Computed values

* Tb3Cu4Sn4 (space group Immm): r2SCAN wavelength of the dip in R(λ) 610 nm, reflectivity at the dip wavelength 45 %
* GdB6 (space group Pm-3m): r2SCAN wavelength of the dip in R(λ) 590 nm, reflectivity at the dip wavelength 12 %
* ScTi3N4 (space group Cmmm): r2SCAN wavelength of the dip in R(λ) 460 nm, reflectivity at the dip wavelength 13 %
* LiPtIn2 (space group Fm-3m): r2SCAN wavelength of the dip in R(λ) 620 nm, reflectivity at the dip wavelength 37 %
* SrScCu2 (space group P4/mmm): r2SCAN wavelength of the dip in R(λ) 430 nm, reflectivity at the dip wavelength 37 %
* BaPd2Bi2 (space group P21/m): r2SCAN+rVV10 wavelength of the dip in R(λ) 500 nm, reflectivity at the dip wavelength 30 %
* Hf5Ru6Al (space group Immm): r2SCAN wavelength of the dip in R(λ) 460 nm, reflectivity at the dip wavelength 45 %
* Mg3NiRh2In3 (space group P-62m): r2SCAN wavelength of the dip in R(λ) 410 nm, reflectivity at the dip wavelength 47 %